cubic Nb6IrPt (No. 200) | SCAN+rVV10 | V/N 16.8 Å³/atom
triclinic LiCdBO3 (No. 2) | r²SCAN (remark: without LO-TO splitting) | highest optical phonon frequency at Γ 1264 cm-1
monoclinic Sr2ZrMoO6 (No. 14) | r2SCAN+U | modulus of rigidity 80.9 GPa | Young's modulus E 209 GPa | Poisson's coefficient ν 0.29 | mass density 5.68 g/cm³ | bulk modulus 167 GPa | universal anisotropy index (5G_V/GR + KV/KR − 6) 0.23
triclinic La8Fe2Co (No. 2) | r²SCAN | La 5d contribution to N(EF) in states per eV per La atom 0.75 | La 4f contribution to N(EF) in states per eV per La atom 0.067 | Fe 3d contribution to N(EF) in states per eV per Fe atom 0.50 | Co 3d contribution to N(EF) in states per eV per Co atom 0.24
trigonal B4P3Sb (No. 156), ε = +1% along [1-100], all other strain components zero | BEEF-vdW (remark: doubtful: the gap is so narrow that the bands may be crossed or inverted) | calculated energy band gap 0.04 eV
monoclinic Rb2Cd2O3 (No. 14) | r²SCAN | effective electron mass at 3° to the ab-plane normal 0.26 mₑ | conduction-band effective mass normal to that direction 0.22 mₑ
BaAu6Sb2 (P4/mmm) | r²SCAN | product of resistivity and electron mean free path along the least favourable axis 24.7 ×10⁻¹⁶ Ω m²
tetragonal La5AgS8 (No. 82) | HSE | calculated direct gap Eg^dir 2.81 eV | calculated band gap with SOC 2.44 eV
gamma-Bi2MoO6 | r²SCAN | ΔE_hull 0.0 meV per atom | cohesive energy (E_coh) 4.77 eV/atom | mass density 8.07 g/cm³ | formation energy per atom including spin-orbit coupling -1.638 eV/atom [experiment: density 8.29 g/cm³ (koechlinite, calculated from X-ray cell)]
rhombohedral Gd15TiO24 (No. 148) | r²SCAN (remark: the magnetic order is undecided) | largest atomic magnetic moment 6.85 Bohr magnetons | magnetisation μ0M 0.38 T | ferromagnetic stabilization energy relative to the lowest competing magnetic order -6 meV per magnetic atom
Sn2GeSi5 (P3m1), +1.6% biaxial strain in the (0001) plane | TPSS | V/N 24.9 Å³/atom
La4Mn3TiO12 (P-1) | r2SCAN+U | B/G 2.29 | speed of sound (longitudinal) 6.15 km s⁻¹ | transverse sound velocity 3.23 km s⁻¹ | average sound velocity 3.62 km s⁻¹ | Debye temp. 464 K | glass limit of κ_lat 1.3 W/mK
hexagonal Gd2O3 (No. 164), under biaxial strain of -3.6% in the (10-10) plane, other dimensions fixed | HSE | frequency of the lowest Γ-point optical mode (negative values denote imaginary frequencies) 115.7 cm-1
ZnSn0.375Ge0.625As2 (No. 122), statistically disordered mixed crystal | HSE | calculated band gap with SOC 0.85 eV | calculated bowing constant of the band gap 0.24 eV
cubic Ho6ScSe8 (No. 225) | r²SCAN | V/N 24.3 Å³/atom
monoclinic Nb2V4Ga3C3 (No. 15) | r²SCAN | electric field gradient Vzz at Nb 2.25 ×10²¹ V/m² | asymmetry parameter of the electric field gradient at Nb 0.31 | absolute value of eQV_zz/h at the niobium nucleus 17.4 MHz | Nb NQR frequency ν_NQR (highest line) 2.88 MHz
melt-quenched amorphous Si0.4N0.4O0.2, substitutional palladium impurity at the silicon site (Pd_Si), site-averaged | HSE (remark: this method missed its lab check in oxides; a learned potential made the glass) | vertical charge transition level above the VBM, charge -1 to -2 3.07 eV | vertical trap depth below the conduction band edge for q = -1 → -2 1.62 eV | vertical charge transition level above the VBM, charge -2 to -1 1.39 eV | vertical trap depth below the conduction band edge for q = -2 → -1 3.39 eV
tetragonal TiTa2Si2 (No. 127) | r²SCAN | real part of the dielectric constant at a wavelength of 633 nm -0.40 | ε2 at 633 nm 25
orthorhombic ZnInCrS4 (No. 74) | r²SCAN | Néel transition temperature 57 K | magnetic transition temperature (MFA) 99 K | ΘCW 24 K | energy width of the spin-wave spectrum 33 meV | fastest spin-wave speed 5.1 km s⁻¹ | slowest spin-wave velocity vsw 2.4 km s⁻¹
orthorhombic Sc2Si3 (No. 44) | optB88-vdW | D(E) averaged from about 0.2 eV below to about 0.2 eV above EF 0.406 states/eV per atom
Cu(001)/TiO2(101) (anatase structure) | r2SCAN+rVV10 (remark: this method failed a lab check: a work of adhesion's change between two substrates) | work of separation 1.03 J/m^2 | adhesion work (no more than twice the surface energy of the metal) 1.03 J/m^2 | contact angle θ 119 °
Mg4TeSe2S (P-4m2), Sb on Te's site | r2SCAN+rVV10, against HSE06's band edges | donor transition level below the conduction band minimum 2.16 eV | acceptor CTL w.r.t. VBM 1.51 eV | depth of the defect's deepest level from the nearer band edge 1.35 eV | defect emission peak energy 1.05 eV | defect capture barrier Eb (classical) 0.59 eV
orthorhombic CuInPoSe (No. 24) | r2SCAN+rVV10 | R at λ = 450 nm 30 % | R at λ = 550 nm 31 % | R at λ = 633 nm 33 % | R at λ = 650 nm 34 %
(011) orthorhombic Cr3C2 surface (No. 63) | r2SCAN+rVV10 | surface energy σ 2.34 J/m^2